Calculated properties

- TiSi(110) with an Au(001) overlayer: r²SCAN+rVV10 ideal work of separation (W<sub>sep</sub>) 2.57 J m-2, work of adhesion W<sub>ad</sub> (at most 2γ_metal) 2.57 J m-2, contact angle θ 33 degrees, interfacial distance 1.50 Å
- orthorhombic V<sub>2</sub>MoO<sub>8</sub>(100)/tetragonal LaCuOSe(101) interface: r²SCAN+rVV10 separation work 1.29 J m-2, shortest nearest-neighbor distance across the interface 1.87 Å, interface dipole potential step ΔV 3.62 eV
- F-43m BP(110) on Fd-3m Ge(110): r²SCAN+rVV10 separation work 2.12 J m-2, shortest nearest-neighbor distance across the interface 2.05 Å, interface dipole potential step ΔV 0.68 eV
- Fm-3m Cu(111) on P42/mnm RuO2(110), fit 3: r²SCAN+rVV10 separation work 1.92 J m-2, shortest nearest-neighbor distance across the interface 1.90 Å, work function of Cu minus that of RuO<sub>2</sub> -0.495 eV
- Li<sub>3</sub>PO<sub>4</sub>(110) with an Au(001) overlayer: r²SCAN+rVV10 (remark: this method failed a lab check: a work of adhesion's change between two substrates) ideal work of separation (W<sub>sep</sub>) 0.500 J m-2, work of adhesion W<sub>ad</sub> (at most 2γ_metal) 0.498 J m-2, contact angle θ 130 degrees
- SrF<sub>2</sub>(111) with a Be(0001) overlayer: r²SCAN+rVV10 (remark: this method failed a lab check: a work of adhesion's change between two substrates) ideal work of separation (W<sub>sep</sub>) 0.48 J m-2, work of adhesion W<sub>ad</sub> (at most 2γ_metal) 0.48 J m-2, contact angle θ 140 degrees
- SnSe(100) (Pnma)/tetragonal SnO<sub>2</sub>(100) interface: r²SCAN+rVV10 separation work 0.55 J m-2, shortest nearest-neighbor distance across the interface 2.16 Å, interface dipole potential step ΔV -1.81 eV
- P6/mmm ZrB2(11-20) on Cmcm TiSi2(010): r²SCAN+rVV10 separation work 3.78 J m-2, shortest nearest-neighbor distance across the interface 2.15 Å, work function of ZrB<sub>2</sub> minus that of TiSi<sub>2</sub> 0.30 eV
- Ibam SiS2(100) on P63/mmc WS2(0001): r²SCAN+rVV10 separation work 0.15 J m-2, shortest nearest-neighbor distance across the interface 3.43 Å, interface dipole potential step ΔV -0.08 eV
- rhombohedral B<sub>13</sub>C<sub>2</sub>(01-15)/hexagonal NbN(10-10) interface: r²SCAN+rVV10 separation work 2.97 J m-2, shortest nearest-neighbor distance across the interface 1.48 Å, work function of B<sub>13</sub>C<sub>2</sub> minus that of NbN -0.776 eV
- rhombohedral KErS<sub>2</sub>(0001)/cubic BaS(100) interface: r²SCAN+rVV10 separation work 0.20 J m-2, shortest nearest-neighbor distance across the interface 3.09 Å, interface dipole potential step ΔV -0.47 eV
- orthorhombic Ba<sub>2</sub>ZnAs<sub>2</sub>(010)/tetragonal HgCdTe<sub>2</sub>(100) [zincblende (110)] interface: r²SCAN+rVV10 separation work 0.47 J m-2, shortest nearest-neighbor distance across the interface 2.66 Å, interface dipole potential step ΔV -1.58 eV
- D8m W<sub>5</sub>Si<sub>3</sub>(110)/cubic LuPd(110) interface: r²SCAN+rVV10 separation work 3.25 J m-2, shortest nearest-neighbor distance across the interface 2.71 Å, work function of W<sub>5</sub>Si<sub>3</sub> minus that of LuPd 1.23 eV
- cubic Mg<sub>2</sub>Sn(111)/tetragonal K<sub>2</sub>MgH<sub>4</sub>(001) interface: r²SCAN+rVV10 separation work 0.497 J m-2, shortest nearest-neighbor distance across the interface 2.09 Å, interface dipole potential step ΔV 2.25 eV
- MgTiO<sub>3</sub>(10−14) with an Ir(111) overlayer: r²SCAN+rVV10 (remark: this method failed a lab check: a work of adhesion's change between two substrates) ideal work of separation (W<sub>sep</sub>) 1.25 J m-2, work of adhesion W<sub>ad</sub> (at most 2γ_metal) 1.25 J m-2, contact angle θ 125 degrees
- Fm-3m Ca(111) on P63/mmc V2AlC(0001): r²SCAN+rVV10 separation work 2.31 J m-2, shortest nearest-neighbor distance across the interface 2.88 Å, work function of Ca minus that of V<sub>2</sub>AlC -1.77 eV
- tetragonal Cu2ZnSnS4(001)/rhombohedral BaSnF6(10-10): r²SCAN+rVV10 separation work 0.34 J m-2, shortest nearest-neighbor distance across the interface 2.13 Å, interface dipole potential step ΔV 0.72 eV
- orthorhombic LaYO<sub>3</sub>(100)/cubic antiperovskite Ca<sub>3</sub>PN(110) interface: r²SCAN+rVV10 separation work 1.05 J m-2, shortest nearest-neighbor distance across the interface 2.26 Å, interface dipole potential step ΔV 0.91 eV
- cubic Ge(100)/monoclinic Al<sub>2</sub>O<sub>3</sub>(100) interface: r²SCAN+rVV10 separation work 0.37 J m-2, shortest nearest-neighbor distance across the interface 2.68 Å, interface dipole potential step ΔV -0.26 eV
- monoclinic Cu<sub>2</sub>SnS<sub>3</sub>(010)/cubic antiperovskite Na<sub>3</sub>OCl(110) interface: r²SCAN+rVV10 separation work 0.976 J m-2, shortest nearest-neighbor distance across the interface 1.96 Å, interface dipole potential step ΔV 2.36 eV
- fcc Ni(110)/tetragonal GeO<sub>2</sub>(100) interface: r²SCAN+rVV10 (remark: this method failed a lab check: work of separation) separation work 1.48 J m-2
- cubic Y2Ti2O7(100)/orthorhombic Ag2BaSnSe4(001): r²SCAN+rVV10 separation work 0.776 J m-2, shortest nearest-neighbor distance across the interface 2.57 Å, interface dipole potential step ΔV -0.391 eV
- hexagonal Nb<sub>5</sub>N<sub>6</sub>(0001)/TiO<sub>2</sub>(101) (P4<sub>2</sub>/mnm) interface: r²SCAN+rVV10 (remark: this method failed a lab check: work of separation) separation work 2.33 J m-2
- hexagonal Ti(10-10)/rhombohedral Ni<sub>3</sub>Se<sub>2</sub>(10-11) interface: r²SCAN+rVV10 separation work 3.34 J m-2, shortest nearest-neighbor distance across the interface 2.40 Å, work function of Ti minus that of Ni<sub>3</sub>Se<sub>2</sub> -0.72 eV